Simulation summary

Calculations on C14H14N2Na2O5 (Pc) with r2SCAN+rVV10 shifted to the HSE06 gap yield a photon energy at which the direct absorption coefficient reaches 1 μm⁻¹ of 3.77 eV, a calculated onset energy in excess of the band gap Eg of 0.09 eV, a photon energy at which the direct absorption coefficient reaches 10 μm⁻¹ of 4.03 eV, a coefficient of direct absorption for 589 nm light of 0.00 per μm and an ideal solar cell efficiency for a 0.5 μm thick absorber with direct absorption only of 0.3 %.